According to r2SCAN meta-GGA, orthorhombic LaNaSiSe4 (Ama2) has a unit cell volume (Z = 4) of 741.7 Å³.
At the r2SCAN meta-GGA level, Y2Co3IrP4 (P-4m2) shows a unit cell volume of 141.8 Å³, a number of formula units Z of 1 and a volume per atom of 14.18 Å³.
At the r²SCAN+rVV10 level, Td-WTe2 shows a unit cell volume of 315.8 Å³ and a number of formula units Z of 4.
At the r²SCAN+SOC level, tetragonal GaIn4As5 (I-4) shows a unit cell volume of 544.4 Å³ and a number of atoms in the cell of 20.
At the PET-OMat-S (machine-learned potential) level, tetragonal MnGe4Se5 (I4) (remark: not the ground state) shows a unit cell volume of 457.8 Å³ and a number of formula units Z of 2.
According to r2SCAN meta-GGA, orthorhombic MoZn3N4 (Pmc21) has a unit cell volume of 199.7 Å³, a number of formula units Z of 2 and a volume per atom of 12.48 Å³.
According to r²SCAN+rVV10, orthorhombic TaBa3Sb3O (Pnma) has a unit cell volume (32 atoms) of 1158 Å³.
At the r2SCAN meta-GGA level, MgY2SiSe6 (R-3) shows a unit cell volume (hexagonal axes) of 740.1 Å³ and a number of atoms in the cell of 30.
At the optB86b-vdW level, rhombohedral NO2BF4 (R3m) shows a unit cell volume (hexagonal axes, 24 atoms) of 305.8 Å³ and a volume per atom of 12.74 Å³.
At the r2SCAN meta-GGA level, rhombohedral InBSb2 (R3m) shows a unit cell volume (hexagonal axes) of 315.4 Å³ and a number of atoms in the cell of 12.
According to r2SCAN meta-GGA, monoclinic GdSrLiS3 (C2/m) has a unit cell volume (24 atoms) of 551.3 Å³.
According to r2SCAN meta-GGA, RbTaN2 (I-42d) has a unit cell volume (Z = 4) of 314.1 Å³.